In5Y3S12 (P21/m) by r2SCAN => electron effective mass 0.90 m₀
HfZrN2 (P63/mmc) by optPBE-vdW => lowest zone-center optical phonon frequency (negative if imaginary) 78.62 cm^-1
spinel Ni2GeO4, +1.5% uniaxial strain along [110] by HSE06 => ρ_calc 6.021 g/cm³, average distance from each atom to its closest neighbor 1.857 Å, shortest Ge–neighbor distance in the first coordination shell 1.776 Å, longest Ge–neighbour distance in the first coordination sphere 1.779 Å, avg. transverse strain ε_T -0.449 %
C24H28Nd2O26 (P-1) by r²SCAN+rVV10 => incompressibility 32 GPa